the strontium cerium thorium arsenide Sr₃Ce₂ThAs₆ (C2/m, monoclinic) was studied in r2SCAN+rVV10, where its electric field gradient (EFG) Vzz at thorium nuclei equals 8.88 ×10²¹ V/m², its electric field gradient asymmetry η at the thorium nucleus equals 0.01, its magnitude of CQ(Th) equals 668 MHz and its highest Th NQR frequency equals 200 MHz.
Valence-band holes in gold phosphide AuP (Imma, orthorhombic) was studied in HSE06 + spin-orbit coupling, where its thermoelectric power (TEP) at 300 K with doping of 1e+18 per cubic centimetre equals 654 uV/K, its thermoelectric power (TEP) at 300 K with doping of 1e+19 per cubic centimetre equals 456 uV/K, its thermoelectric power (TEP) at 300 K with doping of 1e+20 per cubic centimetre equals 261 uV/K and its thermoelectric power (TEP) at 300 K with doping of 1e+21 per cubic centimetre equals 83 uV/K.
Within r2SCAN with HSE06 band edges, a H interstitial defect in CuAlSeS (I2₁2₁2₁, orthorhombic) is found to have an unpaired-spin count for q = +1 of 0.00, an unpaired-spin count for q = 0 of 1 and an unpaired-spin count for q = -1 of 0.00.
Within r2SCAN, Li₅PO (P4/mmm, tetragonal) is found to have a calculated lowest direct band-gap energy E_dir of 1.719 eV.
Within r2SCAN, CdTeF₆ (R-3, rhombohedral) is found to have a mn* parallel to the (001) plane of 1.0 m_0 and an electron mass parallel to the c-axis of 0.71 m_0.
barium aluminum niobate (Fm-3m, cubic) (-1.2% [111] uniaxial strain) was studied in r2SCAN, where its lowest zone-center optical phonon frequency (negative if imaginary) equals 139.2 1/cm, its mean clamped-ion dielectric constant equals 4.535, its n∞ (orientational average) equals 2.130 and its ne − no equals -0.005.
Within r2SCAN+rVV10, glassy Si₀.₇₈B₀.₂₂O₁.₅₆₉N₀.₂₁₄ (remark: a learned potential made the glass) is found to have a mass density ρm of 2.210 g cm⁻³, a Young's modulus of elasticity of 70.077 GPa, an avg. CN of cations of 3.759, a mean bond length of 1.595 Å and a formation energy relative to the pure elements of -2.604 eV atom⁻¹.
Mg2HfFe9 (R-3m) was studied in r2SCAN, where its Bader volume averaged over Mg sites equals 5.8 Å³, its Bader volume averaged over Hf sites equals 15.0 Å³ and its Bader volume averaged over Fe sites equals 15.7 Å³.